First-principles data

- cubic LaTiO3 (Pm-3m), double counting: following, bands: pbesol, kelvin: 600: PBEsol+DMFT at 600 K magnetic-ion share of the DMFT DOS at the gap edge where that share is smaller (0 if gapless or if a wide band sets the gap) 0.00 %
- Mg5AgGa2 (Pbam): r²SCAN bare plasma frequency ω_pl 5.82 eV, root mean square (RMS) electron velocity on the Fermi surface 8.63 ×10⁵ m/s, ρ·λ 13.3 ×10⁻¹⁶ Ω m², smallest principal plasma frequency 5.24 eV, maximum plasma frequency 6.22 eV, ρλ product along the best axis 12.3 ×10⁻¹⁶ Ω m²
- Y-Cu-Al compound Y2Cu5Al5 (Pmmm): r²SCAN Y 4d partial density of states at the Fermi level per eV per Y atom 0.55, Cu 3d partial density of states at the Fermi level per eV per Cu atom 0.071, Al 3p partial density of states at the Fermi level per eV per Al atom 0.25
- amorphous Ti84Te16 oxide: r2SCAN+rVV10 (remark: a learned potential made the glass) ρ 4.19 g/cc
- zinc manganese sulfide Zn4MnS5 (Cm), (5 1 0) surface, outermost layer Zn4MnS5, subsurface Zn4MnS5, from the bulk band edges: HSE E_vac − E_CBM 3.29 eV
- Zr4C3O (Cmmm): r²SCAN electrical resistivity along the a axis at 300 K 21 micro-ohm cm, electrical resistivity along the b axis at 300 K 16 micro-ohm cm, resistivity ρ_c at T = 300 K 17 micro-ohm cm
- rutile SnO2, S hopping between interstitial positions, doubly positive: RPA+ on r2SCAN's orbitals (remark: this method missed its lab check) migration barrier along [0 0 1] 1.25 eV
- Sc-Zr-Ir-Rh compound Sc3ZrIr2Rh2 (P4mm): r²SCAN mass density 9.987 g/cc, nearest-neighbor distance averaged over all atoms 2.793 Å, unit cell dimension a 3.197 Å, unit cell dimension c 13.28 Å, ⟨d_NN⟩ (Sc site, 14-fold coordination) 2.986 Å
- AgBi(SO4)2 (R-3), electrons as charge carriers: r2SCAN with spin–orbit coupling max. power factor/τ (T = 300 K) 3.6 ×10¹⁰ W/(m K² s), max. power factor/τ (T = 600 K) 4.9 ×10¹⁰ W/(m K² s), max. power factor/τ (T = 900 K) 4.4 ×10¹⁰ W/(m K² s)
- AgSbF6 (Ia-3), S on F's site: r2SCAN with HSE06 band edges (remark: further charges may be stable) no. of unpaired electrons for defect charge +1 2, no. of unpaired electrons for defect charge 0 1, no. of unpaired electrons for defect charge -1 0.00
- MgTa2Ir3Sb3 (Cc): r²SCAN n-type DOS effective mass 0.62 m0, effective density of states at the conduction band edge at 300 K 1.2e+19 per cm³, energy separation to the next conduction band 0.58 eV, effective mass of a hole (m*_h) 1.8 m0, hole density-of-states effective mass 5.0 m0, effective density of states for holes at T = 300 K 2.8e+20 per cm³
- potassium yttrium bismuth telluride K3YBi2Te6 (C2/m): HSE calculated min. direct gap 2.46 eV, calculated band gap including spin-orbit coupling 1.49 eV, calculated smallest same-k valence-to-conduction gap with SOC 1.70 eV